- hexagonal MgCs6S4 [#186]: r2SCAN+rVV10 net magnetic moment 0.00 μB per atom
- I41md NbAs(101) on Pbcn AlTaO4(010): r2SCAN+rVV10 with HSE06 band edges (remark: this method failed a lab check: a barrier's change between two metals on one substrate) electron barrier 1.17 eV, hole barrier 3.81 eV